LaYPt2Si2 [P-3m1, No. 164] | r²SCAN | bulk modulus 117 GPa
SrAg2ZnAl [Imm2, No. 44] | r²SCAN | bulk modulus 60 GPa
B4N2AsP [Pm, No. 6] | GGA-PBEsol | bulk modulus 215 GPa
Gd3NiSi2 [Pnma, No. 62] | r²SCAN | bulk modulus 78 GPa
Mg2In2Te5 [P-3m1, No. 164] | r2SCAN+rVV10 | bulk modulus 30 GPa
HfZr12Zn3 [P4/mmm] | r²SCAN | bulk modulus 95 GPa
Sr4Tc5O15 [P4/m, No. 83] | r²SCAN | bulk modulus 196 GPa
Ca6LaTe8 [Fm-3m] | r2SCAN+rVV10 | bulk modulus 35 GPa
Fe21Ga7O40 [P-1, No. 2] | r2SCAN+U | bulk modulus 169 GPa
β-Ti3Au [Pm-3n] | r²SCAN | bulk modulus 145 GPa
Fe3SnSe2 [P63/mmc, No. 194] | LDA | bulk modulus 59 GPa
marcasite-type RuSb2 [Pnnm] | r2SCAN+rVV10 | bulk modulus 131 GPa
Ba2NbF8 [Cm, No. 8] | r²SCAN | bulk modulus 56 GPa
Co2HfGa [Fm-3m] | r²SCAN | bulk modulus 164 GPa
CaNi4Zn [Cmmm] | r2SCAN+rVV10 | bulk modulus 132 GPa
Sc6CoZn5 [Cmmm] | r²SCAN | bulk modulus 84 GPa
Hf4C3S [Cmmm, No. 65] | MACE-MPA-0 (machine-learned potential) | bulk modulus 223 GPa
AlGe [P-1, No. 2] | r²SCAN | bulk modulus 63 GPa
Sc2NiP [Amm2] | r²SCAN | bulk modulus 118 GPa
HfTa3Ni2 [Fmm2] | r²SCAN | bulk modulus 206 GPa
sibirskite (CaBO2(OH)) | r²SCAN | bulk modulus 78 GPa
Ba6Rh2Te [P-31m, No. 162] | r²SCAN | bulk modulus 20 GPa
Ag3In2SbSe6 [P-3m1, No. 164] | r²SCAN | bulk modulus 63 GPa
TaMoIrPt [Pmmm, No. 47] | MACE-MPA-0 (machine-learned potential) | bulk modulus 293 GPa
TiPt6Al [P4/mmm] | r²SCAN | bulk modulus 252 GPa
K2Nd(NO3)5·2H2O [Fdd2] | r²SCAN | bulk modulus 23 GPa
TiIrZnAl [F-43m, No. 216] | r²SCAN | bulk modulus 185 GPa
Zn2SnSeSCl4 [Pmm2] | r2SCAN+rVV10 | bulk modulus 23 GPa
YSc2In3Te6 [C2/m] | r2SCAN+rVV10 | bulk modulus 35 GPa
HfZr3Se6 [C2/m] | r2SCAN+rVV10 | bulk modulus 75 GPa
Ho2Co2Al [Immm] | r²SCAN | bulk modulus 88 GPa
V4BC2 [Cmcm, No. 63] | r²SCAN | bulk modulus 274 GPa